Computed values

Task: estimate the r2SCAN result for Pt2AuCu2Pd3 (C2/m).
Answer: cell volume V 234.3 Å³ and number of atoms in the cell 16

Q: What does r2SCAN give for Li7Rh intermetallic (Fmm2)?
A: The cell volume V is 515.5 Å³ and the number of formula units Z is 4.

Q: What does r²SCAN+rVV10 give for BeZn3S4 (beryllium zinc sulfide) (I-42m)?
A: The unit cell volume (16 atoms) is 287.5 Å³.

Task: estimate the r2SCAN result for Li3CoFeS4 (lithium cobalt iron sulfide) (P1).
Answer: cell volume (9 atoms) 164.8 Å³